Task: estimate the r2SCAN result for Gd4Si2O7S3 in I41/amd.
Answer: magnetic moment 0.00 μB per formula unit

Q: What does HSE03 give for MnFe2Pt9 in P4/mmm (remark: not the ground state)?
A: The net magnetic moment is 15.59 μB per formula unit.